First-principles data

| formula | space group | functional | result |
|---|---|---|---|
| tetragonal Co₄Cu₂PdPt | P4/mmm, no. 123 | r²SCAN | cell volume (Z = 1) 98.35 Å³; volume per atom 12.29 Å³ |
| tetragonal RuTi₂ | I4/mmm, no. 139 | r²SCAN | cell volume 91.27 Å³; number of atoms in the cell 6 |
| monoclinic CMnSc | C2/m, no. 12 | r²SCAN | cell volume (Z = 4) 143.3 Å³ |
| SnGeSe2 | P4/mmm | r²SCAN | cell volume 99.27 Å³; number of atoms in the cell 4; volume per atom 24.82 Å³ |
| tetragonal Ir₂Ta₂Zn | P4/mbm, no. 127 | r²SCAN | cell volume (10 atoms) 167.9 Å³ |
| orthorhombic O₆Pb₂RuSn | Pmm2, no. 25 | GGA-PBE | cell volume 136.2 Å³; number of atoms in the cell 10 |
| hexagonal As₂Mn₃Ni₃P | P6̄2m, no. 189 | r²SCAN | cell volume (9 atoms) 117.9 Å³ |
| monoclinic NbO₁₀Ta₂V | Pm, no. 6 | revPBE | cell volume (Z = 1) 245.0 Å³ |
| monoclinic H₂PRb₂ | Cm, no. 8 | r²SCAN | cell volume 540.4 Å³; number of atoms in the cell 20 |
| rhombohedral Cd₂O₆SnTi | R3, no. 146 | MACE-MPA-0 (machine-learned potential) | cell volume (hexagonal axes, 30 atoms) 387.4 Å³; volume per atom 12.91 Å³ |
| YInGaN3 | P21 | HSE | cell volume 175.4 Å³; number of atoms in the cell 12; volume per atom 14.62 Å³ |
| cubic Al₂AuPd | Fm3̄m, no. 225 | r2SCAN+rVV10 | cell volume (Z = 4) 238.6 Å³; volume per atom 14.91 Å³ |
| PbFCl-type lanthanum fluorosulfide | - | DFT-LDA | cell volume (Z = 2) 108.9 Å³ |
| orthorhombic potassium ferrite (KFeO₂) | Pbca, no. 61 | GGA-PBEsol | cell volume (64 atoms) 965.1 Å³ |
| triclinic C₁₄Cl₁₀ | P1̄, no. 2 | r2SCAN+rVV10 | cell volume 800.2 Å³; number of formula units Z 2 |
| orthorhombic BeGeN₂ | Pna2₁, no. 33 | HSE | cell volume (16 atoms) 145.9 Å³ |